Simulation summary

K₄Y₃ScO₈ (space group R3̄m) by DFT-r2SCAN -> volume per atom 15.4 Å³/atom
CrIrTe4 (space group C2/m) by r2SCAN+rVV10 -> zz component of the Cr electric-field-gradient tensor in its principal axis system 0.89 ×10²¹ V/m², asymmetry parameter of the electric field gradient at Cr 0.60, size of the Cr NMR quadrupolar coupling C_Q 3.22 MHz, maximum chromium nuclear quadrupole resonance (NQR) frequency 1.70 MHz